DFT results

EAM (force field) predicts that AgTi2 [I4/mmm, #139] (-2% strain applied along the [100] axis) (remark: without LO-TO splitting) has a highest zone-center phonon frequency of 242 cm⁻¹.
r²SCAN gives ScIn2Ga [P4/mmm] an absorption of a small sphere in water (400 to 700 nm) of 13 μm²/μm³ and an absorption of a small sphere in water (700 to 1350 nm) of 3.5 μm²/μm³.
r²SCAN predicts that Pd8BaP4 [I4/m, #87] has a shear modulus of 32.7 GPa, a Young's modulus of 90.7 GPa, a Poisson ratio of 0.39, a density of 8.20 g/cm³, a hydrostatic bulk modulus of 133 GPa and a universal anisotropy index of 0.31.
r²SCAN gives ScGd3N [Pm-3m, #221] (remark: without LO-TO splitting) a highest zone-center phonon frequency of 247 cm⁻¹.
r²SCAN gives AlCuTi [Imma, #74] (remark: metallic, and in good metals electrons carry most of the heat) a bulk over shear modulus of 1.45, a longitudinal sound speed of 6.96 km/s, a transverse sound speed of 4.17 km/s, a mean sound speed of 4.62 km/s, a Debye temperature of 564 K and a minimum lattice thermal conductivity of 1.4 W/(m K).
r²SCAN+U predicts that FeTi2O10P2(100) surface [P2_1/c, #14] (terminated by a half-occupied layer of Fe over O) has a surface energy of 1.0 J/m².
r²SCAN+rVV10 shifted to the HSE06 gap predicts that PbC12N4H10Br2 [P-1, #2] has a calculated onset above band gap of 0.16 eV, an onset of direct absorption at 10 per μm of 3.57 eV, a direct absorption at 589 nm of 0.00 per μm and an efficiency of an ideal solar cell 0.5 μm thick by direct absorption of 7.0 %.
r²SCAN+rVV10 predicts that Ba2Nb5O9(001) grown on Cu(111), fit 4 has a work of separation of 1.44 J/m², a shortest distance across of 3.18 Å and a contact potential of -2.67 eV.
r²SCAN predicts that TmPtGe [Pnma] has a formation energy of -1.2 eV per atom.
r²SCAN gives Sn3GaIn [P2_1/m, #11] an elastic constant (C11) of 51.2 GPa, an elastic constant (C12) of 32.5 GPa, an elastic constant (C13) of 37.8 GPa, an elastic constant (C22) of 64.7 GPa, an elastic constant (C23) of 29.2 GPa and an elastic constant (C33) of 45.2 GPa.
r²SCAN predicts that GaNiYGe2 [Cmmm, #65] has an interband ε2 (3 eV) of 15 and an interband ε2 (5 eV) of 12.
r²SCAN predicts that AlCo5Sc6 [Immm, #71] has a magnetisation of 0.15 T and a spin polarisation at Fermi level of 1 %.
r²SCAN+rVV10 predicts that Tl4Ac3ScS8 [R-3m] has an electrons per atom (filled shells, Tl 6s) of 1.9, a band centre from the valence band top (filled shells, Tl 6s) of -4.39 eV, an electrons per atom (filled shells, Tl 6p) of 0.9, an electrons per atom (filled shells, Sc 3d) of 1.5, an electrons per atom (filled shells, Ac 6d) of 1.8 and an electrons per atom (filled shells, Ac 5f) of 0.5.
r²SCAN gives GaLi2Ba [R-3m, #166] a volume of 27 Å³ per atom.
r²SCAN+U predicts that MgV8P12O48 [P1, #1] has a volume of 12 Å³ per atom.
r²SCAN shifted to the HSE06 gap gives Li3SmY2Se6 [C2/m] (remark: 4f levels left out) a calculated onset above band gap of 1.12 eV, an onset of direct absorption at 10 per μm of 3.51 eV, a direct absorption at 589 nm of 0.00 per μm and an efficiency of an ideal solar cell 0.5 μm thick by direct absorption of 1.1 %.
GGA-PBEsol predicts that Pd5Ca4P5 [Cmcm, #63] has a superconducting gap of 0.036 meV, a London penetration depth of 75 nm, a coherence length of 1900 nm, a Sommerfeld coefficient with phonon enhancement of 15 mJ/(K² mol of formula units), a states of both spins at Fermi level of 0.33 per eV per atom and a plasma energy of 3.1 eV.
r²SCAN predicts that Ti3Cu [P4/mmm] has a mean Bader basin volume (Ti) of 14.9 Å³ and a mean Bader basin volume (Cu) of 18.0 Å³.
r²SCAN gives Ti4Cr3Mn5 [Amm2] a states at the Fermi level per eV per atom of its element (Ti 3d) of 0.57, a states at the Fermi level per eV per atom of its element (Cr 3d) of 0.50 and a states at the Fermi level per eV per atom of its element (Mn 3d) of 0.47.
r²SCAN + SOC gives Cu2O [Imma, #74] (remark: The undoped crystal's own electrons and holes change the coefficient by 10 μV/K or more up to 10²⁰ per cm³ at 300 K, up to 10²¹ at 600 K and up to 10²¹ at 900 K, and the second set's often at heavier doping and lower temperature too. Those values, of which some even have their sign reversed, hang on the overlap, and on giving electrons and holes the same relaxation time. r2SCAN can close a real gap. HSE06 gives these bands a gap of 0.80 eV) a undoped conductivity over relaxation time (c, 300 K) of 0.37 ×10¹⁸ per Ω m s, a undoped conductivity over relaxation time (c, 600 K) of 1.1 ×10¹⁸ per Ω m s and a undoped conductivity over relaxation time (c, 900 K) of 2.3 ×10¹⁸ per Ω m s.
GGA-PBEsol predicts that Pb3Zn5S6Te2 [P3m1] has a volume of 26 Å³ per atom.
HSE predicts that Rb4GeTcS6 [P1, #1] has a sizes of the largest moments within atomic spheres (Tc) of 0.58 μB.
r²SCAN gives V6Cr5Si [Immm] a states at the Fermi level per eV per atom of its element (V 3d) of 0.75, a states at the Fermi level per eV per atom of its element (Cr 3d) of 0.49 and a states at the Fermi level per eV per atom of its element (Si 3p) of 0.25.
r²SCAN predicts that Ga2Zn2Hf [Cmcm, #63] has a states at the Fermi level of 0.28 per eV per atom.
DD-RSH-CAM gives the Se vacancy in InCdPSe [R3m, #160] a transition level above valence band (+2/0) of 0.93 eV and a transition level below conduction band (+2/0) of 0.63 eV.
r²SCAN with HSE06 band edges gives a F-on-O substitution in PtSm2BaO5 [P4/mbm, #127] (2b position, fractional coordinates 0, 0, 0.5, optimal growth conditions for forming the defect) a formation energy with Fermi level in mid gap of 0.96 eV.
r²SCAN+rVV10 predicts that SnCs2Sb [Pmc2_1, #26] has an energy above hull of 0.0 meV/atom, a cohesive energy of 2.53 eV/atom, a density of 4.96 g/cm³ and a formation energy with spin-orbit coupling of -0.574 eV/atom.
r²SCAN+U gives LiFeS2O8 [P2_1, #4] an electron density of states mass of 25 m_e, an effective density of conduction states at 300 K of 3.1e+21 per cm³, a distance to the next conduction band of its spin of 0.04 eV, a hole mass of 4.0 m_e, a hole density of states mass of 4.7 m_e and an effective density of valence states at 300 K of 2.6e+20 per cm³.
r²SCAN+rVV10 gives Na2CeSn3Se6 [C2/m] a mean Bader basin volume (Na) of 9.7 Å³, a mean Bader basin volume (Ce) of 20.0 Å³, a mean Bader basin volume (Sn) of 23.4 Å³ and a mean Bader basin volume (Se) of 34.8 Å³.
GGA-PBEsol predicts that La4AsS7 [P-4m2, #115] has a density of states within about 0.4 eV of the Fermi level of 0.183 states/eV per atom, a shear modulus (Hill average) of 44.75 GPa, a Young's modulus (Hill average) of 114.5 GPa, an elastic constant C11 of 151.8 GPa, an elastic constant C12 of 68.50 GPa and an elastic constant C13 of 48.53 GPa.
GGA-PBEsol predicts that In3Zn3Pt2PdZr3 [Imm2, #44] (at 5 GPa) has a density of states within about 0.4 eV of the Fermi level of 0.363 states/eV per atom.
r²SCAN predicts that Au2Ag6Pt19Ni6Co2Hf [P-3m1, #164] has a volume of 15 Å³ per atom.